At the GGA-PBEsol level, beta-InGaO3 shows a unit cell volume (20 atoms) of 247.7 Å³ and a volume per atom of 12.38 Å³. According to GGA-PBEsol, Cs4TlI5 (No. 79) has a unit cell volume of 1055 Å³ and a number of formula units Z of 2. According to r²SCAN, β′-MoO3 has a cell volume of 429.1 Å³, a number of atoms in the cell of 32 and a volume per atom of 13.41 Å³. According to r²SCAN, Zr3NiSi3 (No. 12) has a cell volume V (28 atoms) of 461.4 Å³. At the GGA-PBEsol level, TaNb3C4 (R-3m) shows a cell volume (hexagonal axes) of 263.9 Å³ and a number of formula units Z of 3. According to revPBE+D3(BJ), Hg4CdSeTe4 (No. 160) has a volume of the unit cell (hexagonal axes) of 1011 Å³, a number of formula units Z of 3 and a volume per atom of 33.69 Å³. According to SG4, Fr2KLaI6 (No. 225) has a cell volume of 2140 Å³ and a number of formula units Z of 4. According to MACE-MPA-0 (machine-learned potential), TaW (No. 65) has a unit cell volume of 67.95 Å³ and a number of atoms in the cell of 4. According to r²SCAN, Y3Al4Si2 (No. 189) has a unit cell volume (9 atoms) of 178.6 Å³. According to r²SCAN, AgAuAl2O4 (P-6m2) has a volume of the conventional unit cell (8 atoms) of 88.56 Å³ and a volume per atom of 11.07 Å³. According to r²SCAN+SOC, In5NP4 (R3m) has a volume of the unit cell (hexagonal axes, Z = 3) of 708.2 Å³ and a volume per atom of 23.61 Å³. At the SevenNet-l3i5 (machine-learned potential) level, VSiO2 (No. 166) shows a unit-cell volume (hexagonal axes, 12 atoms) of 117.6 Å³.